According to r2SCAN, VW2B4 (Immm) has a Fermi-level DOS including spin-orbit effects of 0.31 per eV per atom and an E_coh (SOC) of 6.88 eV atom⁻¹.

According to HSE06, WNi2 (Immm) has an E_f of 0.06 eV atom⁻¹.

At the r2SCAN level, the (0 2 1) face of BFe2Mn (Pnma) shows a surface energy γ of 2.65 J m-2.

According to r2SCAN, a random alloy of Lu1.3In0.7Si2O7 (C2/m) has an average volume per atom of 12.3 Å3/atom.

According to r2SCAN+rVV10, L12 NbIr3(100)/tetragonal WO3(001) has a minimum distance across the interface d_min of 2.17 Å and an interfacial dipole of -0.921 eV.

At the r2SCAN level, La3Ga5HfO14 (P321) shows an average volume per atom of 13.4 Å3/atom.

According to r2SCAN, K3O8P2Tb (P21/m) (T/K = 300) has a third- to second-order force ratio F3/F2 in percent at classical thermal displacements of 14.

According to r2SCAN with HSE06 band edges, Li_Ca in Ca2O3Zn (Cmc21) (remark: further charges may be stable) has a zero-phonon line for electron capture in charge state 0 of 2.94 eV, a reorganisation energy λ for electron capture by a centre of charge 0 of 0.80 eV, a mean phonon energy of the q → q − 1 electron-capture transition with q = 0 of 57 meV, a HR factor S, lower limit (e⁻ capture, charge state 0) of 14.1, a classical CC-diagram barrier to nonradiative electron trapping by a defect of charge 0 of 1.45 eV and a PL band maximum ħω_max for radiative capture of a CBM electron in charge state 0 of 2.15 eV.

According to r2SCAN+rVV10 shifted to the HSE06 gap, BrSeZn (P2/m) has a long-wavelength index of refraction of 2.19, an electronic contribution to the dielectric constant of 4.78, a real part of the complex refractive index at 589 nm of 2.28, a double refraction at long wavelengths of 0.197, a birefringence (λ = 589 nm) of 0.228 and a lowest photon energy with direct absorption coefficient α_dir ≥ 1 μm⁻¹ of 2.80 eV.

According to r2SCAN with HSE06 band edges, Li on Zn's site in defect chalcopyrite ZnGa2Se4 (I-4) (remark: further charges may be stable) has a zero-phonon line for electron capture in charge state 0 of 2.10 eV, a reorganisation energy λ for electron capture by a centre of charge 0 of 0.40 eV, a mean phonon energy of the q → q − 1 electron-capture transition with q = 0 of 22 meV, a HR factor S, lower limit (e⁻ capture, charge state 0) of 18.3, a classical CC-diagram barrier to nonradiative electron trapping by a defect of charge 0 of 1.77 eV and a PL band maximum ħω_max for radiative capture of a CBM electron in charge state 0 of 1.69 eV.

According to r2SCAN+rVV10 with HSE06 band edges, Co_Nb in Au3NbTe4 (P-43m) has a zero-phonon energy for hole capture at a centre of charge -2 of 1.09 eV, a Franck-Condon shift dFC for capture of a hole by a center of charge -2 of 0.21 eV, an average phonon energy for hole capture in charge state -2 of 10 meV, a Huang–Rhys factor S (lower bound, hole capture, q = -2) of 21.1, a classical nonradiative hole-trapping barrier (defect charge -2 before capture) of 0.92 eV and a luminescence band maximum for radiative capture of a hole by the defect with charge -2 of 0.88 eV.

At the r2SCAN level, a random alloy of BaZr0.476Sn0.524O3 (Pm-3m) shows an E_f of -3.02 eV atom⁻¹.

At the r2SCAN level, BaZnSn (P63/mmc) shows a resistivity ρ at 300 K of 76.0 μΩ cm.

At the r2SCAN+rVV10 level, C34H30N2NiO12 (P-1) shows a 2p orbital population per C atom (occupied states) of 2.7, an occupied C 2p band center relative to the valence band maximum of -5.21 eV, a 2p orbital population per O atom (occupied states) of 4.8 and an occupied O 2p band center relative to the valence band maximum of -4.36 eV.

According to r2SCAN+rVV10, FO2V (Pnma) has an average volume per atom of 11.7 Å3/atom.

According to r2SCAN+rVV10 with HSE06 band edges, V_B in C2H9BKN (P21/c) (equilibrated with the crystal's decomposition phases) has a formation energy in the +1 charge state with the Fermi level at the valence band maximum of -1.49 eV, a formation energy in the 0 charge state with the Fermi level at the valence band maximum of 1.38 eV and a formation energy in the -1 charge state with the Fermi level at the valence band maximum of 5.22 eV.